| Crystal | Symmetry | Theory | Theoretical (BH)_max [kJ/m³] | Spin magnetization μ₀M [T] |
|---|---|---|---|---|
| Ni₈Rh₂Zn | C2/m | r²SCAN+SOC | 84 | 0.65 |
| ScCoNi | Imma | r²SCAN+SOC | 19 | 0.31 |